Simulation summary

r²SCAN+SOC gives rhombohedral AuAg2Sn2Sb (space group No. 166) a density of states within about 0.2 eV of the Fermi level of 0.487 states/eV per atom.

LAK gives tetragonal Mg3Y4Ga (space group No. 123) (+4.5% equibiaxial strain in (001)) a density of states within about 0.2 eV of the Fermi level of 0.855 states/eV per atom.

LDA (VWN) predicts that tetragonal Ti5Ni3 (space group No. 123) (+2.4% equibiaxial strain in (001)) has a density of states within about 0.2 eV of the Fermi level of 1.126 states/eV per atom.

r2SCAN predicts that NiAs-type AlP (space group P63/mmc) (-2.25% biaxial strain in the (11-20) plane, other dimensions held) has a density of states within about 0.2 eV of the Fermi level of 0.103 states/eV per atom, an energy relative to the unstrained cell of 14.82 meV/atom and a mean in-plane stress, positive in tension of -6.933 GPa.

AM05 predicts that rhombohedral Fe3N2 (space group No. 167) (↑↑ spin arrangement) has a density of states within about 0.2 eV of the Fermi level of 1.033 states/eV per atom, a spin polarisation near the Fermi level of -36.04 % and a largest spin moment on one atom of 0.446 μB.

HSE06 gives rhombohedral MoAlO2 (space group No. 166) a density of states within about 0.2 eV of the Fermi level of 0.184 states/eV per atom and a mean Fermi velocity of 8.699 10⁵ m/s.

TM gives L12 MnNi3 (space group Pm-3m) (+1.6% biaxial strain in the (001) plane, other dimensions held) a density of states within about 0.2 eV of the Fermi level of 0.730 states/eV per atom, a mean Fermi velocity of 3.351 10⁵ m/s, a spin polarisation near the Fermi level of 4.71 %, a largest spin moment on one atom of 3.377 μB, an energy relative to the unstrained cell of 7.577 meV/atom and a mean in-plane stress, positive in tension of 7.276 GPa. In experiments on unstrained MnNi3 (Pm-3m), the ordered moment is 3.2 μB (for Mn, ordered alloy).

MN12-SX gives tetragonal ScPtCu2 (space group No. 123) a density of states within about 0.2 eV of the Fermi level of 0.441 states/eV per atom and a mean Fermi velocity of 6.141 10⁵ m/s.

HSE06 predicts that cubic WAl3 (space group No. 221) (using the TiAl3 cell parameters) (remark: doubtful: the k-mesh, or the interpolation on it, may be too coarse) has a density of states within about 0.2 eV of the Fermi level of 0.648 states/eV per atom and a mean Fermi velocity of 4.549 10⁵ m/s.

HSE06 predicts that Heusler VNi2Al has a density of states within about 0.2 eV of the Fermi level of 0.403 states/eV per atom and a mean Fermi velocity of 5.530 10⁵ m/s.

r2SCAN predicts that LaFeGa5 (space group P4/mmm) (remark: not the ground state; doubtful) has a density of states within about 0.2 eV of the Fermi level of 0.464 states/eV per atom.

LDA predicts that orthorhombic Si2CGe (space group No. 31) (uniaxial strain ∥ [010]: +1.2%) has a density of states within about 0.2 eV of the Fermi level of 0.161 states/eV per atom, an energy relative to the unstrained cell of 1.574 meV/atom and a uniaxial stress, positive in tension of 2.726 GPa.

HSE06 predicts that rhombohedral Ca2PtAu3 (space group No. 166) (using the Ca2PtNi3 cell parameters) has a density of states within about 0.2 eV of the Fermi level of 0.390 states/eV per atom.

LDA gives gamma-titanium monoaluminide (space group No. 123) (applied [001]–[110] shear of +3.6%) a density of states within about 0.2 eV of the Fermi level of 0.897 states/eV per atom, a mean Fermi velocity of 3.710 10⁵ m/s, an energy relative to the unstrained cell of 7.775 meV/atom and a shear stress of 4.532 GPa.

PBEsol predicts that rhombohedral Sc3VRu4 (space group No. 166) has a density of states within about 0.2 eV of the Fermi level of 0.578 states/eV per atom.

r²SCAN+SOC gives Pb4SSeTe2 (space group P3m1) (on the lattice of Hg4SSeTe2) a density of states within about 0.2 eV of the Fermi level of 0.247 states/eV per atom.

PBEsol gives PtCu3Al6 (space group P3m1) (-1.2% biaxial strain in the (0001) plane) a density of states within about 0.2 eV of the Fermi level of 0.280 states/eV per atom, an energy relative to the unstrained cell of 3.775 meV/atom and a mean in-plane stress, positive in tension of -3.330 GPa.

PBEsol predicts that orthorhombic Sc4P3S (space group No. 65) (-1.6% equibiaxial strain in (100)) has a density of states within about 0.2 eV of the Fermi level of 0.208 states/eV per atom, an energy relative to the unstrained cell of 6.642 meV/atom and a mean in-plane stress, positive in tension of -3.730 GPa.

AM05 predicts that tetragonal ScPtPd2 (space group No. 123) (at 5 GPa) has a density of states within about 0.2 eV of the Fermi level of 0.743 states/eV per atom and a mean Fermi velocity of 3.635 10⁵ m/s.

HSE12s predicts that orthorhombic Nb3C (space group No. 63) (using the V3C cell parameters) has a density of states within about 0.2 eV of the Fermi level of 0.353 states/eV per atom.

HSE06 predicts that orthorhombic Ta2NbWRu2 (space group No. 65) (at 15 GPa) has a density of states within about 0.2 eV of the Fermi level of 0.356 states/eV per atom.

LDA predicts that tetragonal HfNi6Al (space group No. 123) (using the HfNi6Sn cell parameters) has a density of states within about 0.2 eV of the Fermi level of 0.767 states/eV per atom.

LDA gives monoclinic Ir2Rh2Cu (space group No. 8) (at 20 GPa) a density of states within about 0.2 eV of the Fermi level of 0.873 states/eV per atom.

r2SCAN gives CdPt5Pd2 (space group I4/mmm) a density of states within about 0.2 eV of the Fermi level of 1.112 states/eV per atom.

r2SCAN predicts that monoclinic Au7Ni3 (space group No. 12) (remark: doubtful) has a density of states within about 0.2 eV of the Fermi level of 0.767 states/eV per atom.

r2SCAN gives monoclinic Co5Pd2 (space group No. 12) a density of states within about 0.2 eV of the Fermi level of 0.730 states/eV per atom, a spin polarisation near the Fermi level of -67.23 % and a largest spin moment on one atom of 1.983 μB.

r2SCAN predicts that hexagonal CuZnAs (space group No. 186) (+2.4% equibiaxial strain in (11-20)) has a density of states within about 0.2 eV of the Fermi level of 0.065 states/eV per atom, an energy relative to the unstrained cell of 7.109 meV/atom and a mean in-plane stress, positive in tension of 2.577 GPa.

r2SCAN predicts that AuGeSb (space group F-43m) (+1% uniaxial strain along [110]) has a density of states within about 0.2 eV of the Fermi level of 0.252 states/eV per atom, a mean Fermi velocity of 7.662 10⁵ m/s, an energy relative to the unstrained cell of 0.208 meV/atom and a uniaxial stress, positive in tension of 0.339 GPa.

r2SCAN gives orthorhombic V4WRu (space group No. 65) (-3% biaxial strain parallel to (001), zero out-of-plane strain) a density of states within about 0.2 eV of the Fermi level of 0.450 states/eV per atom, an energy relative to the unstrained cell of 45.61 meV/atom and a mean in-plane stress, positive in tension of -19.34 GPa.

PBEsol predicts that tetragonal Zr2MnAg (space group No. 123) (at 7.5 GPa) has a density of states within about 0.2 eV of the Fermi level of 0.896 states/eV per atom and a mean Fermi velocity of 3.665 10⁵ m/s.

r2SCAN gives rhombohedral BiRuF6 (space group No. 148) a density of states within about 0.2 eV of the Fermi level of 0.923 states/eV per atom, a spin polarisation near the Fermi level of -100 % and a largest spin moment on one atom of 0.829 μB.

r2SCAN gives rhombohedral Ir2AgCu4 (space group No. 160) a density of states within about 0.2 eV of the Fermi level of 0.605 states/eV per atom.